Rb2CrSe2 in #72
functional: r2SCAN+rVV10
spacing between the uppermost valence band and the next one of like spin: 0.02 eV